strontium copper tantalum oxide (Sr3Cu2TaO9) (P-3m1) was studied in r2SCAN, where its energy above hull equals 73 meV/atom, its cohesive energy equals 5.37 eV/atom, its states at Fermi level equals 0.36 per eV per atom, its unenhanced Sommerfeld coefficient equals 12.9 mJ/(mol K²), its density equals 6.70 g/cm³ and its formation energy with spin-orbit coupling equals -2.256 eV/atom.
CeCo2Al8 intermetallic (Pbam) was studied in r2SCAN, where its energy above hull equals 0.0 meV/atom, its cohesive energy equals 4.29 eV/atom, its states at Fermi level equals 0.39 per eV per atom, its unenhanced Sommerfeld coefficient equals 10.0 mJ/(mol K²) and its density equals 4.47 g/cm³.